Simulation summary

[r2SCAN with HSE06's shift] amorphous Se-In-Ge (18 at.% In and 14 at.% Ge, balance Se) (remark: a learned potential made the glass): real part of the refractive index at 1550 nm = 2.622
[r2SCAN+rVV10] tetragonal K2MgH4(001)/monoclinic SrGa4O7(110) stack: W_sep = 1.09 J m-2, shortest interatomic distance across the interface = 1.60 Å, interface dipole (ID) = -1.97 eV